Calculated properties

DFT-r2SCAN run on Zr2Cr2Ge2C (C2/m) finished: unit cell volume = 213.1 Å³, number of formula units Z = 2
DFT-PBEsol run on Ir6HfBaSi4 (P6/mmm, no. 191) finished: unit cell volume (Z = 1) = 194.9 Å³
r2SCAN+rVV10 run on Tl2H2S (C2/m, no. 12) finished: unit cell volume = 264.7 Å³, number of formula units Z = 2
DFT-PBEsol run on Hf2SrBaO6 (Amm2, no. 38) finished: unit cell volume = 279.9 Å³, number of atoms in the cell = 20, volume per atom = 13.99 Å³
DFT-r2SCAN run on In4AlP2As3 (R3m) finished: unit cell volume (hexagonal axes) = 786.4 Å³, number of atoms in the cell = 30, volume per atom = 26.21 Å³
DFT-r2SCAN run on GaAgSe2 (P-4m2, no. 115) finished: unit cell volume = 99.32 Å³, number of atoms in the cell = 4
DFT-r2SCAN run on MnB (Cmcm) finished: unit cell volume = 66.73 Å³, number of atoms in the cell = 8, volume per atom = 8.341 Å³
DFT-PBE run on Zn2SSe (P3m1, no. 156) finished: unit cell volume = 87.29 Å³, number of formula units Z = 1, volume per atom = 21.82 Å³
DFT-HSE06 run on Cd4SeTe3 (P3m1) finished: unit cell volume = 269.8 Å³, number of atoms in the cell = 8, volume per atom = 33.72 Å³
DFT-PBE run on Ni2Pd2GeSi (P-6m2, no. 187) finished: unit cell volume = 79.11 Å³, number of formula units Z = 1, volume per atom = 13.18 Å³
DFT-r2SCAN run on 2H-MoSe2 finished: unit cell volume (6 atoms) = 130.3 Å³
DFT-r2SCAN run on Sn2Ca3Si4O14 (C2/c, no. 15) finished: unit cell volume (92 atoms) = 1199 Å³
DFT-r2SCAN run on LuNiAs (P63/mmc) finished: unit cell volume = 103.0 Å³, number of atoms in the cell = 6, volume per atom = 17.16 Å³
r2SCAN+rVV10 run on ZrInS3 (P-31m, no. 162) finished: unit cell volume = 256.4 Å³, number of formula units Z = 2, volume per atom = 25.64 Å³
DFT-r2SCAN run on EuLa2S2F4 (I4/mmm, no. 139) finished: unit cell volume = 325.1 Å³, number of atoms in the cell = 18
DFT-PBE run on AlScYN3 (Pmmm, no. 47) finished: unit cell volume (12 atoms) = 141.4 Å³
DFT-r2SCAN run on Al2RuFe (P4/mmm, no. 123) finished: unit cell volume = 51.42 Å³, number of formula units Z = 1, volume per atom = 12.85 Å³
DFT-PBEsol run on Ni12Ti2Si7 (P-3, no. 147) finished: unit cell volume = 245.4 Å³, number of atoms in the cell = 21, volume per atom = 11.69 Å³
r2SCAN+D4 run on MgSb2Te4 (R-3m, no. 166) finished: unit cell volume (hexagonal axes) = 666.1 Å³, number of formula units Z = 3
MACE-MPA-0 (machine-learned potential) run on Pb4S3Se (R-3m, no. 166) finished: unit cell volume (hexagonal axes) = 671.9 Å³, number of formula units Z = 3, volume per atom = 28.00 Å³
DFT-PBE run on hexagonal WN (P-6m2, no. 187) finished: unit cell volume = 20.70 Å³, number of formula units Z = 1
DFT-PBEsol run on Mo2TiC2 (Pbcn, no. 60) finished: unit cell volume (Z = 8) = 454.4 Å³
revPBE+D3 run on Cu3Ba2O4Cl2 (I4/mmm, no. 139) finished: unit cell volume = 419.3 Å³, number of formula units Z = 2
r2SCAN+rVV10 run on Sr2BeAs2 (Pmmn) finished: unit cell volume = 252.1 Å³, number of formula units Z = 2